First-principles data

According to DFT-r2SCAN, YRu₂RhB (No. 123) has a mean imaginary part of the interband dielectric function from 800 to 2500 nm of 26. At the DFT-r2SCAN level, SrIn₃Al (No. 107) shows a mean imaginary part of the interband dielectric function from 800 to 2500 nm of 24. According to DFT-r2SCAN, CoPdAl₂ (No. 123) has a mean imaginary part of the interband dielectric function from 800 to 2500 nm of 9.9. At the DFT-r2SCAN level, Sc₄SiS₂ (No. 63) shows a mean imaginary part of the interband dielectric function from 800 to 2500 nm of 25. At the DFT-r2SCAN level, ZrTi₂Ge (No. 63) shows a mean imaginary part of the interband dielectric function from 800 to 2500 nm of 29. According to DFT-r2SCAN, LaGaN (No. 63) has a mean imaginary part of the interband dielectric function from 800 to 2500 nm of 8.5. According to DFT-r2SCAN, Zr₂CuGeSi₃ (No. 63) has a mean imaginary part of the interband dielectric function from 800 to 2500 nm of 33. At the DFT-r2SCAN level, WRuPd (No. 63) shows a mean imaginary part of the interband dielectric function from 800 to 2500 nm of 52. At the DFT-r2SCAN level, La₂TiRh₃P₄ (No. 115) shows a mean imaginary part of the interband dielectric function from 800 to 2500 nm of 28. According to DFT-r2SCAN, Ca₂Ir₂In (No. 15) has a mean imaginary part of the interband dielectric function from 800 to 2500 nm of 22. According to DFT-r2SCAN, ordered HfGa₁.₅Al₀.₅ (No. 65) has a mean imaginary part of the interband dielectric function from 800 to 2500 nm of 33. According to DFT-r2SCAN, Ba2Zn4Sn3Ge (P-4m2) has a mean imaginary part of the interband dielectric function from 800 to 2500 nm of 16. According to DFT-r2SCAN, Ba₂Ag₂In (No. 127) has a mean imaginary part of the interband dielectric function from 800 to 2500 nm of 25. At the DFT-r2SCAN level, La4N2S (C2/m) shows a mean imaginary part of the interband dielectric function from 800 to 2500 nm of 19. According to DFT-r2SCAN, Cu₄Au₃Zn (No. 71) has a mean imaginary part of the interband dielectric function from 800 to 2500 nm of 33. At the DFT-r2SCAN level, Sc2Rh2In3 (C2/m) shows a mean imaginary part of the interband dielectric function from 800 to 2500 nm of 32. At the DFT-r2SCAN level, La₃Ru₃Ga (No. 63) shows a mean imaginary part of the interband dielectric function from 800 to 2500 nm of 41. At the r2SCAN+rVV10 level, Y₆SnAs₂Se₃ (No. 12) shows a mean imaginary part of the interband dielectric function from 800 to 2500 nm of 4.7. According to DFT-r2SCAN, La₂Cu₄InSn₃ (No. 115) has a mean imaginary part of the interband dielectric function from 800 to 2500 nm of 24. According to DFT-r2SCAN, BaRh2Ge2 (Fddd) has a mean imaginary part of the interband dielectric function from 800 to 2500 nm of 26. According to DFT-r2SCAN, Mg4Zn3 (P63/m) has a mean imaginary part of the interband dielectric function from 800 to 2500 nm of 79. According to DFT-r2SCAN, Y₃AlSi₃ (No. 63) has a mean imaginary part of the interband dielectric function from 800 to 2500 nm of 19. According to DFT-r2SCAN, SrMg₅Sn₂ (No. 71) has a mean imaginary part of the interband dielectric function from 800 to 2500 nm of 22. According to DFT-r2SCAN, TiPdZn (No. 107) has a mean imaginary part of the interband dielectric function from 800 to 2500 nm of 28.